Computed values

Compound & Symmetry & System & Functional & Remark & Result \\
\hline
LaCu3Ru4O12 & Im-3 & - & r²SCAN & - & magnetisation 0.22 T; spin polarisation at Fermi level -100 % \\
Rb$_2$Cu$_3$NiF$_{12}$ & #5 & - & r2SCAN+U & - & quadrupole coupling size (Ni) 5.69 MHz; highest NQR line (Ni) 2.94 MHz \\
Pd$_3$Al/a-Al$_2$O$_3$ interface & - & - & r²SCAN & a learned potential made the glass & work function of the parted electrode 4.62 eV; unrelaxed work of separation 1.10 J/m² \\
NaCu$_3$MnSe$_4$ & #215 & - & r²SCAN & - & site moments (Cu) -0.13 μB; site moments (Mn) 3.44 μB; site moments (Se) -0.07 μB \\
Sc$_6$Ru$_2$Li$_3$Ag & #107 & - & PET-OMat-S (machine-learned potential) & - & bulk modulus 45 GPa \\
MgZn$_7$S$_7$Se & #156 & on the lattice of CdZn7S7Se & B3PW91 & - & calculated band gap 3.18 eV \\
LaMoO4 & C2/c & - & r2SCAN+U & - & largest atomic moment 0.48 μB; magnetisation 0.00 T; lead of parallel spins over the best other order -2 meV per magnetic atom \\
SrCaN & #160 & - & r2SCAN+rVV10 & - & reflectance (450 nm) 24 %; reflectance (550 nm) 21 %; reflectance (633 nm) 21 %; reflectance (650 nm) 20 % \\